formula & symmetry & theory & result \\
\hline
SnTe2Se6 & C2/m & r2SCAN+rVV10 & C$_V$ at 50 K 99.9 J/(mol K); C$_V$ at 100 K 172.8 J/(mol K); C$_V$ at 200 K 208.8 J/(mol K); C$_V$ at 298 K 216.9 J/(mol K); C$_V$ at 600 K 222.3 J/(mol K); C$_V$ at 1000 K 224.1 J/(mol K) \\
Hf$_2$Zr$_2$Co$_2$In$_5$ & P2/m & DFT (r2SCAN) & E_above_hull 1 meV/atom; E$_{coh}$ 4.52 eV atom⁻¹; density of states at the Fermi level 0.31 per eV per atom; unrenormalized Sommerfeld coefficient γ$_0$ 8.0 mJ/(mol K²); ρ 9.26 g/cm3; formation energy per atom including spin-orbit coupling -0.387 eV atom⁻¹ \\